Rb2Cu2TiS4 [P4_2/mcm]; optB88-vdW; volume of the conventional unit cell (18 atoms): 413.5 Å³
hexagonal Laves phase HfFe2; PBE; unit cell volume (Z = 4): 169.5 Å³
cuprite (cuprous oxide); MACE-MPA-0+D3(BJ) (machine-learned potential); unit cell volume: 76.59 Å³; number of formula units Z: 2
ferroelectric orthorhombic zirconia; PBE; cell volume V (Z = 4): 138.1 Å³
Fr3Rb2AtO6 [C2/m]; r2SCAN; unit cell volume: 554.9 Å³; number of formula units Z: 2
FeNi2Zn [P4/mmm]; r2SCAN; unit cell volume (Z = 1): 45.72 Å³
ordered RbGe0.5Sn0.5I0.5Br2.5 [Pmmm]; PET-OMat-S (machine-learned potential); volume of the conventional unit cell (10 atoms): 389.8 Å³
GaB4N3P2 [R3m]; GFN1-xTB (tight binding); unit cell volume (hexagonal axes): 289.1 Å³; number of formula units Z: 3
AlGe4 [I4_1/a]; r2SCAN; volume of the conventional unit cell (Z = 4): 468.2 Å³
Hf5Cu [P4/mmm]; PBEsol; conventional cell volume (6 atoms): 118.8 Å³
Nb2Pt7 [C2/m]; PET-OMat-S (machine-learned potential); cell volume V: 298.3 Å³; number of formula units Z: 2
FrTaB2O6 [Pmn2_1]; r2SCAN; unit cell volume: 295.6 Å³; number of formula units Z: 2; volume per atom: 14.78 Å³